Calculated properties

compound & symmetry & functional & remark & result \\
\hline
monoclinic BLiO$_3$Zn & Cc & r2SCAN meta-GGA & - & unit cell volume (Z = 4) 241.9 Å³ \\
orthorhombic S$_2$Sb$_2$Se & Pnma & r²SCAN+rVV10 & - & volume of the conventional unit cell 563.2 Å³; number of atoms in the cell 20 \\
TiWO5 & I4mm & DFT (PBEsol) & - & unit cell volume 241.0 Å³; number of atoms in the cell 14; volume per atom 17.22 Å³ \\
tetragonal CaGaMgZn$_2$ & I$\bar{4}$m2 & r²SCAN+D4 & - & unit cell volume 200.3 Å³; number of atoms in the cell 10 \\
triclinic Ga$_4$MgO$_{10}$Pb$_3$ & P1 & SevenNet-0 (machine-learned potential) & - & volume of the conventional unit cell (Z = 1) 275.6 Å³; volume per atom 15.31 Å³ \\
Ag2SnTeO6 & R3 & MACE-MPA-0 (machine-learned potential) & - & unit cell volume (hexagonal axes, 30 atoms) 433.9 Å³; volume per atom 14.46 Å³ \\
monoclinic F$_7$NbXe & P2$_1$/c & r²SCAN+rVV10 & - & cell volume V (36 atoms) 614.9 Å³; volume per atom 17.08 Å³ \\
tetragonal AlPd$_8$ & I4/mmm & mBEEF & - & unit cell volume (18 atoms) 260.6 Å³ \\
RbKH2 & P4/mmm & DFT (PBEsol) & - & cell volume V 96.57 Å³; number of formula units Z 1 \\
CaY5N6 & C2/m & r2SCAN meta-GGA & - & unit cell volume (Z = 2) 354.0 Å³ \\
orthorhombic Ag$_2$CdS$_2$Te$_2$Ti & Fmm2 & HISS & - & unit cell volume 881.2 Å³; number of formula units Z 4; volume per atom 27.54 Å³ \\
anti-CdCl2-type CY$_2$ & - & r2SCAN meta-GGA & - & volume of the conventional unit cell (hexagonal axes, 9 atoms) 208.5 Å³ \\
SiGeO4 & P21 & r2SCAN meta-GGA & - & unit cell volume 348.0 Å³; number of atoms in the cell 24 \\
Ta6VFe & I4/mmm & DFT (PBEsol) & - & volume of the unit cell 257.0 Å³; number of atoms in the cell 16; volume per atom 16.06 Å³ \\
Er3Co2Si3 & Cmcm & DFT (PBE) & - & cell volume V 566.7 Å³; number of atoms in the cell 32; volume per atom 17.71 Å³ \\
rhombohedral BaMg$_2$Mo$_3$O$_{12}$ & R$\bar{3}$c & r²SCAN+U & - & unit cell volume (hexagonal axes) 1868 Å³; number of atoms in the cell 108 \\
CuGePSe & R3m & r2SCAN meta-GGA & - & unit-cell volume (hexagonal axes, Z = 3) 244.0 Å³ \\
Ti4Fe3Ir & P4/mmm & DFT (PBEsol) & - & unit-cell volume (8 atoms) 103.9 Å³ \\
tetragonal CdCoGa$_2$Sr & P4/mmm & MACE-MPA-0 (machine-learned potential) & - & unit cell volume (Z = 1) 108.8 Å³ \\
Cs4PbGe3Br12 & Im-3m & r²SCAN+rVV10 & - & cell volume 1400 Å³; number of atoms in the cell 40 \\
TaTi2W4Cr & C2/m & PET-OMat-S (machine-learned potential) & - & unit cell volume 253.7 Å³; number of formula units Z 2 \\
tetragonal Ba$_5$Se$_4$Te & I4/m & DFT (PBEsol) & - & conventional cell volume 735.3 Å³; number of atoms in the cell 20; volume per atom 36.77 Å³ \\
PuCo2 & Fd-3m & DFT (PBEsol) & doubtful & conventional cell volume 331.4 Å³; number of formula units Z 8 \\
tetragonal O$_4$SiTh & I4$_1$/a & r2SCAN meta-GGA & - & conventional cell volume 289.2 Å³; number of atoms in the cell 24 \\
monoclinic Cr$_2$S$_6$Ta & C2/m & rVV10 & - & unit cell volume (18 atoms) 339.8 Å³ \\
trigonal Mo$_2$Zn & P$\bar{3}$m1 & SevenNet-l3i5 (machine-learned potential) & - & cell volume V (3 atoms) 46.23 Å³ \\
tetragonal As$_{30}$BaCsLa$_{32}$ & P422 & r2SCAN meta-GGA & - & cell volume V 1742 Å³; number of formula units Z 1 \\
triclinic Al$_{20}$Gd$_{12}$O$_{47}$S & P1 & r2SCAN meta-GGA & - & unit cell volume 902.4 Å³; number of formula units Z 1 \\
monoclinic Au$_2$Cu$_3$O$_6$Y & C2/m & DFT (PBEsol) & - & unit cell volume 352.7 Å³; number of formula units Z 2 \\
Sc2Ti2O7 & I-4 & r²SCAN+rVV10 & - & unit-cell volume (Z = 4) 477.8 Å³ \\
tetragonal AlAs$_2$BeCs & I$\bar{4}$m2 & r²SCAN+rVV10 & - & cell volume 239.8 Å³; number of atoms in the cell 10; volume per atom 23.98 Å³ \\
SrMg3S4 & P4/mmm & r2SCAN meta-GGA & - & unit cell volume (Z = 1) 164.3 Å³; volume per atom 20.53 Å³ \\